| crystal | space group | theory | electronic density of states at the Fermi level N(EF) [per eV per atom] |
|---|---|---|---|
| RhZn2In | I-4m2, tetragonal | r2SCAN meta-GGA | 0.28 |
| Hf2Rh3Pt3 | Pmmm, orthorhombic | r2SCAN meta-GGA | 0.68 |
| SrLa2Ga4 | Immm, orthorhombic | r2SCAN meta-GGA | 0.51 |
| Hf4TiC5 | I4/m | r2SCAN meta-GGA | 0.12 |